compound  symmetry  system  functional  remark  result
orthorhombic Al₅Cu₂Y  #71  -  r2SCAN meta-GGA  -  mean atoms-in-molecules (AIM) basin volume for Y 16.7 Å3; mean atoms-in-molecules (AIM) basin volume for Cu 26.9 Å3; mean atoms-in-molecules (AIM) basin volume for Al 12.6 Å3
tetragonal PdK₂CsF₅  #127  holes in the valence band  r2SCAN + spin-orbit coupling  The holes are so heavy that they may hop rather than move in bands, which the calculation assumes  300 K Seebeck coefficient when doped to 1e+18 carriers per cubic centimeter 834 uV/K; 300 K Seebeck coefficient when doped to 1e+19 carriers per cubic centimeter 636 uV/K; 300 K Seebeck coefficient when doped to 1e+20 carriers per cubic centimeter 437 uV/K; 300 K Seebeck coefficient when doped to 1e+21 carriers per cubic centimeter 236 uV/K
hexagonal TiH₂I₃  #194  -  r2SCAN+U+rVV10 shifted to the HSE06 gap  -  ordinary index n_o at 589 nm (E ⊥ c) 2.23; refractive index n_c at 589 nm 2.42
SrSeO4  P21/c  La on Sr's site, in equilibrium with the phases into which the crystal would decompose  r2SCAN with HSE06 band edges  further charges may be stable  defect formation energy at the valence band maximum (q = +1) -2.93 eV
tetragonal NbTlNa₂O₄  #121  -  TM  -  50th-percentile optical transition energy 6.813 eV
δ-germanium(IV) sulfide  -  electron carriers  r2SCAN + spin-orbit coupling  -  300 K Seebeck coefficient when doped to 1e+18 carriers per cubic centimeter -491 uV/K; 300 K Seebeck coefficient when doped to 1e+19 carriers per cubic centimeter -295 uV/K; 300 K Seebeck coefficient when doped to 1e+20 carriers per cubic centimeter -122 uV/K; 300 K Seebeck coefficient when doped to 1e+21 carriers per cubic centimeter -55 uV/K
orthorhombic Pd₃Sc₂  #63  -  r2SCAN meta-GGA  -  CIELAB lightness L* 68; colour parameter a* 1; b* 6; chroma (C*_ab) 6
orthorhombic Pt₅Fe₃  #65  -  r2SCAN meta-GGA  -  bulk resistivity times mean free path along the axis where the product is largest 23.3 ×10⁻¹⁶ Ω m²
marcasite-type RuTe2  Pnnm  at 300 K  r2SCAN meta-GGA  -  cubic-to-harmonic force ratio in percent at classical thermal displacements 12; percent 4-phonon contribution to τ⁻¹ of heat-carrying phonons 4; percentage of lattice thermal conductivity from wave-like tunnelling 0.00
2H-MoSeS  P63mc  Mn on Mo's site  r2SCAN+rVV10 with HSE06 band edges  -  ZPL energy for hole capture by the -1 charge state 0.87 eV; lattice relaxation energy for hole capture by the -1 charge state 0.06 eV; E_em (radiative h⁺ capture, initial charge -1) 0.81 eV; free-to-bound emission linewidth at 300 K (hole capture in charge state -1) 0.13 eV
SrCa3Se4  Cmmm  -  r2SCAN+rVV10  -  G 35.2 GPa; modulus of elasticity 86.2 GPa; negative ratio of transverse to axial strain 0.22; crystal density 4.04 g/cm³; bulk modulus of elasticity 51.9 GPa; universal elastic anisotropy index 0.45
monoclinic Au₁₁PtLa  #12  -  r2SCAN meta-GGA  -  Au 5d orbital occupancy per atom 9.7; normalized first moment of the occupied Au 5d projected density of states about E_F -4.36 eV